Computed values

- La2PdPtAl2 intermetallic (Pmc21): r²SCAN energy above hull 0.0 meV/atom, cohesive energy 5.12 eV/atom, states at Fermi level 0.38 per eV per atom, unenhanced Sommerfeld coefficient 5.46 mJ/(mol K²), density 8.01 g/cm³, formation energy with spin-orbit coupling -0.976 eV/atom
- CaMg3Ir intermetallic (P21/m): r²SCAN energy above hull 98 meV/atom, cohesive energy 3.10 eV/atom, states at Fermi level 0.38 per eV per atom, unenhanced Sommerfeld coefficient 4.55 mJ/(mol K²), density 4.47 g/cm³, formation energy with spin-orbit coupling -0.218 eV/atom
- BaSrCu2Sn4 intermetallic (Amm2): r²SCAN energy above hull 15 meV/atom, cohesive energy 3.56 eV/atom, states at Fermi level 0.38 per eV per atom, unenhanced Sommerfeld coefficient 7.20 mJ/(mol K²), density 6.49 g/cm³, formation energy with spin-orbit coupling -0.481 eV/atom
- Ca2Cu2Ga intermetallic (Immm): r²SCAN energy above hull 0.0 meV/atom, cohesive energy 3.26 eV/atom, states at Fermi level 0.42 per eV per atom, unenhanced Sommerfeld coefficient 4.95 mJ/(mol K²), density 4.49 g/cm³
- Ca2Ni16Ga intermetallic (R3m): r²SCAN energy above hull 29 meV/atom, cohesive energy 4.37 eV/atom, states at Fermi level 1.02 per eV per atom, unenhanced Sommerfeld coefficient 45.6 mJ/(mol K²), density 7.63 g/cm³
- In2Hf3S6 (C2/m): r²SCAN energy above hull 54 meV/atom, cohesive energy 5.20 eV/atom, states at Fermi level 0.33 per eV per atom, unenhanced Sommerfeld coefficient 8.6 mJ/(mol K²), density 5.71 g/cm³, formation energy with spin-orbit coupling -1.418 eV/atom
- Ti6Mn5Co (Immm): r²SCAN energy above hull 13 meV/atom, cohesive energy 4.25 eV/atom, states at Fermi level 0.69 per eV per atom, unenhanced Sommerfeld coefficient 19.6 mJ/(mol K²), density 6.38 g/cm³
- barium zinc fluoride (BaZn2F7) (Cmmm): r²SCAN energy above hull 80 meV/atom, cohesive energy 3.88 eV/atom, states at Fermi level 0.38 per eV per atom, unenhanced Sommerfeld coefficient 9.0 mJ/(mol K²), density 5.07 g/cm³
- Cr2NiRh9 intermetallic (P4/mmm): r²SCAN energy above hull 6 meV/atom, cohesive energy 5.15 eV/atom, states at Fermi level 0.91 per eV per atom, unenhanced Sommerfeld coefficient 25.8 mJ/(mol K²), density 11.24 g/cm³
- EuSiTeO6 (P312): r²SCAN energy above hull 100 meV/atom, cohesive energy 5.18 eV/atom, states at Fermi level 0.39 per eV per atom, unenhanced Sommerfeld coefficient 8.28 mJ/(mol K²), density 5.85 g/cm³, formation energy with spin-orbit coupling -2.269 eV/atom
- Ti3MnPd12 intermetallic (P4/mmm): r²SCAN energy above hull 0.0 meV/atom, cohesive energy 4.76 eV/atom, states at Fermi level 0.30 per eV per atom, unenhanced Sommerfeld coefficient 11.4 mJ/(mol K²), density 10.35 g/cm³
- lanthanum gallium silicide (La3Ga2Si4) (C2/m): r²SCAN energy above hull 24 meV/atom, cohesive energy 4.77 eV/atom, states at Fermi level 0.46 per eV per atom, unenhanced Sommerfeld coefficient 9.72 mJ/(mol K²), density 5.52 g/cm³
- ZrAg2 intermetallic (Cmcm): r²SCAN energy above hull 27 meV/atom, cohesive energy 3.86 eV/atom, states at Fermi level 0.29 per eV per atom, unenhanced Sommerfeld coefficient 2.01 mJ/(mol K²), density 9.03 g/cm³
- Au8In3Ga2 intermetallic (C2/m): r²SCAN energy above hull 54 meV/atom, cohesive energy 3.24 eV/atom, states at Fermi level 0.30 per eV per atom, unenhanced Sommerfeld coefficient 9.2 mJ/(mol K²), density 13.17 g/cm³, formation energy with spin-orbit coupling -0.149 eV/atom
- Mg3GaSn4 intermetallic (Pmmm): r²SCAN energy above hull 146 meV/atom, cohesive energy 2.63 eV/atom, states at Fermi level 0.41 per eV per atom, unenhanced Sommerfeld coefficient 7.60 mJ/(mol K²), density 5.50 g/cm³, formation energy with spin-orbit coupling -0.003 eV/atom
- AuGeSe (Pca21): r²SCAN energy above hull 38 meV/atom, cohesive energy 3.40 eV/atom, states at Fermi level 0.47 per eV per atom, unenhanced Sommerfeld coefficient 3.30 mJ/(mol K²), density 9.14 g/cm³, formation energy with spin-orbit coupling -0.129 eV/atom